Task: estimate the PBE+U result for RbNa₂FeF₅ [No. 127].
Answer: cell volume 284.4 Å³ and number of formula units Z 2